First-principles data

orthorhombic PtBaH4 in Immm, #71 (at T = 300 K) was studied in DFT (r2SCAN), where its median mean free path of heat-carrying phonons equals 21 nm, its median speed of heat-carrying phonons equals 1.5 km/s and its median lifetime of heat-carrying phonons equals 13 ps.
Sr3Si2P4 in C2/c (at 300 K) was studied in r2SCAN+rVV10, where its median mean free path of heat-carrying phonons equals 59 nm, its median speed of heat-carrying phonons equals 2.8 km/s and its median lifetime of heat-carrying phonons equals 18 ps.
Within DFT (r2SCAN), GeSiS$_4$ in I-4, no. 82 (temp. 600 K) is found to have a median mean free path of heat-carrying phonons of 23 nm, a median speed of heat-carrying phonons of 2.6 km/s and a median lifetime of heat-carrying phonons of 8.1 ps.
CaTi(BO$_3$)$_2$ in R-3, no. 148 (temp. 300 K) was studied in DFT (r2SCAN), where its median mean free path of heat-carrying phonons equals 22 nm, its median speed of heat-carrying phonons equals 3.9 km/s and its median lifetime of heat-carrying phonons equals 4.7 ps.
Within r2SCAN+U+rVV10, α-VTeO$_4$ in P2$_1$/c, no. 14 (temp. 600 K) is found to have a median mean free path of heat-carrying phonons of 13 nm, a median speed of heat-carrying phonons of 2.4 km/s and a median lifetime of heat-carrying phonons of 5.0 ps.
antiperovskite Sr$_3$SnO in Pm-3m, no. 221 (temp. 600 K) was studied in r2SCAN+rVV10, where its median mean free path of heat-carrying phonons equals 5.0 nm, its median speed of heat-carrying phonons equals 2.2 km/s and its median lifetime of heat-carrying phonons equals 2.8 ps.
MnInCrS$_4$ (manganese indium chromium sulfide) in Imma, no. 74 (temp. 300 K) was studied in DFT (r2SCAN), where its median mean free path of heat-carrying phonons equals 160 nm, its median speed of heat-carrying phonons equals 2.8 km/s and its median lifetime of heat-carrying phonons equals 47 ps.
Within DFT (r2SCAN), BiSc(BO$_3$)$_2$ in R-3, no. 148 (temp. 300 K) is found to have a median mean free path of heat-carrying phonons of 16 nm, a median speed of heat-carrying phonons of 2.7 km/s and a median lifetime of heat-carrying phonons of 6.3 ps.
Within DFT (r2SCAN), LuWO$_4$Cl in P-1, no. 2 (temp. 600 K) is found to have a median mean free path of heat-carrying phonons of 10 nm, a median speed of heat-carrying phonons of 2.2 km/s and a median lifetime of heat-carrying phonons of 4.0 ps.
Within r2SCAN+U, AgCr$_3$O$_8$ (silver chromium oxide) in C2/m, no. 12 (temp. 600 K) is found to have a median mean free path of heat-carrying phonons of 1.9 nm, a median speed of heat-carrying phonons of 2.3 km/s and a median lifetime of heat-carrying phonons of 1.0 ps.
Within DFT (r2SCAN), Ba$_9$Ge$_4$O in I4/m, no. 87 (temp. 300 K) is found to have a median mean free path of heat-carrying phonons of 19 nm, a median speed of heat-carrying phonons of 1.5 km/s and a median lifetime of heat-carrying phonons of 9.8 ps.
Within DFT (r2SCAN), intermetallic Mn$_2$CoSn in Imm2, no. 44 (temp. 600 K) is found to have a median mean free path of heat-carrying phonons of 4.9 nm, a median speed of heat-carrying phonons of 2.8 km/s and a median lifetime of heat-carrying phonons of 1.6 ps.
Within DFT (r2SCAN), CaTa$_2$O$_6$ (calcium metatantalate) in C2/m, no. 12 (temp. 300 K) is found to have a median mean free path of heat-carrying phonons of 32 nm, a median speed of heat-carrying phonons of 2.6 km/s and a median lifetime of heat-carrying phonons of 12 ps.
HfNI (hafnium nitride iodide) in R-3m, no. 166 (temp. 600 K) was studied in r2SCAN+rVV10, where its median mean free path of heat-carrying phonons equals 23 nm, its median speed of heat-carrying phonons equals 2.3 km/s and its median lifetime of heat-carrying phonons equals 9.3 ps.
Within DFT (r2SCAN), CaPdPt$_2$O$_6$ (calcium palladium platinum oxide) in Cmmm, no. 65 (temp. 600 K) is found to have a median mean free path of heat-carrying phonons of 69 nm, a median speed of heat-carrying phonons of 3.1 km/s and a median lifetime of heat-carrying phonons of 17 ps.
Within DFT (r2SCAN), α-alane (AlH$_3$) (temp. 600 K) is found to have a median mean free path of heat-carrying phonons of 25 nm, a median speed of heat-carrying phonons of 5.2 km/s and a median lifetime of heat-carrying phonons of 5.4 ps.
Ba$_2$FeScO$_5$ (barium iron scandium oxide) in P2$_1$/m, no. 11 (temp. 600 K) was studied in r2SCAN+U, where its median mean free path of heat-carrying phonons equals 7.8 nm, its median speed of heat-carrying phonons equals 2.7 km/s and its median lifetime of heat-carrying phonons equals 2.7 ps.
LaGeS$_3$ in P2$_1$/c, no. 14 (temp. 300 K) was studied in DFT (r2SCAN), where its median mean free path of heat-carrying phonons equals 28 nm, its median speed of heat-carrying phonons equals 2.3 km/s and its median lifetime of heat-carrying phonons equals 10 ps.
NiPdF6 in R-3 (at 300 K) was studied in r2SCAN+U, where its median mean free path of heat-carrying phonons equals 37 nm, its median speed of heat-carrying phonons equals 3.2 km/s and its median lifetime of heat-carrying phonons equals 11 ps.
MgPtSc2O6 in R-3 (at 300 K) was studied in DFT (r2SCAN), where its median mean free path of heat-carrying phonons equals 52 nm, its median speed of heat-carrying phonons equals 3.5 km/s and its median lifetime of heat-carrying phonons equals 14 ps.
CsBa$_2$SnS$_4$Cl in I4/mcm, no. 140 (temp. 300 K) was studied in r2SCAN+rVV10, where its median mean free path of heat-carrying phonons equals 19 nm, its median speed of heat-carrying phonons equals 2.0 km/s and its median lifetime of heat-carrying phonons equals 8.9 ps.
LuCuO$_2$ (lutetium copper oxide) in R-3m, no. 166 (temp. 300 K) was studied in DFT (r2SCAN), where its median mean free path of heat-carrying phonons equals 170 nm, its median speed of heat-carrying phonons equals 2.9 km/s and its median lifetime of heat-carrying phonons equals 48 ps.
Within DFT (r2SCAN), GaCr$_3$HfSe$_8$ (gallium chromium hafnium selenide) in R3m, no. 160 (temp. 600 K) is found to have a median mean free path of heat-carrying phonons of 67 nm, a median speed of heat-carrying phonons of 2.2 km/s and a median lifetime of heat-carrying phonons of 27 ps.
Within r2SCAN+U, MgFeIrO$_6$ (magnesium iron iridium oxide) in P-31c, no. 163 (temp. 300 K) is found to have a median mean free path of heat-carrying phonons of 38 nm, a median speed of heat-carrying phonons of 3.1 km/s and a median lifetime of heat-carrying phonons of 10 ps.
Within DFT (r2SCAN), Sr$_3$GaN$_3$ (strontium gallium nitride) in P6$_3$/m, no. 176 (temp. 300 K) is found to have a median mean free path of heat-carrying phonons of 48 nm, a median speed of heat-carrying phonons of 2.8 km/s and a median lifetime of heat-carrying phonons of 16 ps.
MgNiSi$_2$O$_6$ in C2/c, no. 15 (temp. 600 K) was studied in r2SCAN+U, where its median mean free path of heat-carrying phonons equals 18 nm, its median speed of heat-carrying phonons equals 4.4 km/s and its median lifetime of heat-carrying phonons equals 3.8 ps.
D022 vanadium trialuminide (temp. 600 K) was studied in DFT (r2SCAN), where its median mean free path of heat-carrying phonons equals 16 nm, its median speed of heat-carrying phonons equals 4.0 km/s and its median lifetime of heat-carrying phonons equals 4.2 ps.
Y2NiRuO6 in P21/c (at 600 K) was studied in r2SCAN+U, where its median mean free path of heat-carrying phonons equals 19 nm, its median speed of heat-carrying phonons equals 3.1 km/s and its median lifetime of heat-carrying phonons equals 4.8 ps.
Mn5Si3-type Y$_5$Si$_3$ (temp. 300 K) was studied in DFT (r2SCAN), where its median mean free path of heat-carrying phonons equals 58 nm, its median speed of heat-carrying phonons equals 3.4 km/s and its median lifetime of heat-carrying phonons equals 15 ps.
Within r2SCAN+rVV10, K$_3$ScP$_2$ (potassium scandium phosphide) in Ibam, no. 72 (temp. 600 K) is found to have a median mean free path of heat-carrying phonons of 4.1 nm, a median speed of heat-carrying phonons of 2.1 km/s and a median lifetime of heat-carrying phonons of 2.1 ps.
Within r2SCAN+rVV10, Ba2BiInS5 in Cmc21 (at 300 K) is found to have a median mean free path of heat-carrying phonons of 21 nm, a median speed of heat-carrying phonons of 1.8 km/s and a median lifetime of heat-carrying phonons of 12 ps.
Within r2SCAN+rVV10, BaAu$_2$SiSe$_3$S in P1, no. 1 (temp. 300 K) is found to have a median mean free path of heat-carrying phonons of 10 nm, a median speed of heat-carrying phonons of 1.2 km/s and a median lifetime of heat-carrying phonons of 9.4 ps.